When trigonal ZrSn₂S₄Se₂ (P3m1) (+3% uniaxial strain along [11-20]) is calculated with MACE-MPA-0+D3(BJ) (machine-learned potential), the lowest ω_opt(Γ) (< 0 if imaginary) is 21.00 cm-1.